## monoclinic PdTa2Se2S4 (space group C2/m, no. 12)
r2SCAN+rVV10 results
elastic constant (C44): 17.3 GPa
elastic constant (C55): 18.8 GPa
elastic constant (C66): 12.1 GPa
elastic constant (C15): 2.9 GPa
elastic constant (C25): 4.1 GPa
elastic constant (C35): 22.3 GPa

## monoclinic C6H14CuN2O6 (space group P21, no. 4)
r2SCAN+rVV10 results
elastic constant (C11): 39.2 GPa
elastic constant (C12): 11.5 GPa
elastic constant (C13): 14.3 GPa
elastic constant (C22): 54.3 GPa
elastic constant (C23): 14.1 GPa
elastic constant (C33): 27.1 GPa

## Ba3Sr2Bi3 (space group P63/mcm)
r2SCAN+rVV10 results
elastic constant (C11): 66.5 GPa
elastic constant (C12): 21.2 GPa
elastic constant (C13): 10.7 GPa
elastic constant (C33): 44.1 GPa
elastic constant (C44): 15.0 GPa

## Sm2O2S (space group P-3m1)
r²SCAN results
elastic constant (C11): 204 GPa
elastic constant (C12): 90.9 GPa
elastic constant (C13): 78.0 GPa
elastic constant (C33): 195 GPa
elastic constant (C44): 75.9 GPa
elastic constant (C14): 1.3 GPa

## orthorhombic ordered InTe0.75Se0.25 (space group Pmn21, no. 31)
r2SCAN+rVV10 results
remark: elastically unstable
elastic constant (C11): 44.9 GPa
elastic constant (C12): 9.1 GPa
elastic constant (C13): 2.4 GPa
elastic constant (C22): 14.8 GPa
elastic constant (C23): -2.3 GPa
elastic constant (C33): 36.7 GPa

## Cu2HfGa (space group P63/mmc)
r²SCAN results
elastic constant (C11): 239 GPa
elastic constant (C12): 115 GPa
elastic constant (C13): 95.2 GPa
elastic constant (C33): 244 GPa
elastic constant (C44): 70.7 GPa

## monoclinic Sc2Se3O10 (space group P21/c, no. 14)
r²SCAN results
elastic constant (C46): -4.3 GPa

## TmCuW2O8 (space group P2/c)
r²SCAN results
elastic constant (C44): 31.3 GPa
elastic constant (C55): 42.3 GPa
elastic constant (C66): 57.9 GPa
elastic constant (C15): -9.1 GPa
elastic constant (C25): 28.8 GPa
elastic constant (C35): -4.0 GPa